Computed values

crystal  space group  functional  result
AcSiS₃  P2₁/c  r2SCAN+rVV10  unit cell volume (20 atoms) 489.6 Å³
Co-Ni compound CoNi  Pm3̄m  PET-OMat-S (machine-learned potential)  volume of the conventional unit cell (Z = 1) 21.89 Å³